Within optB86b-vdW, CdI2-type HfSe2 is found to have a conventional cell volume of 74.64 Å³, a number of formula units Z of 1 and a volume per atom of 24.88 Å³.